Calculated properties

Q: What does DD-PBE0+SOC give for Cd2Zn3Se3Te2 in No. 160?
A: The calculated VBM–CBM gap is 0.56 eV.

Q: What does r2SCAN+rVV10 give for C14H12O4 in No. 2?
A: The elastic modulus c11 is 21.5 GPa, the elastic modulus c12 is 14.2 GPa, the elastic modulus c13 is 16.7 GPa, the elastic modulus c22 is 24.8 GPa, the elastic modulus c23 is 26.3 GPa and the elastic modulus c33 is 58.8 GPa.

Task: estimate the r2SCAN+rVV10 shifted to the HSE06 gap result for C14H13AgF6N5P in No. 2.
Answer: refractive index at 589 nm in a direction 35° from the a axis 1.52, refractive index at 589 nm in a direction 13° from the b axis 1.82 and refractive index at 29° from [001] at a wavelength of 589 nm 2.18

Task: estimate the r2SCAN result for In2ZrSe3 in P21/m.
Answer: formation energy -0.98 eV per atom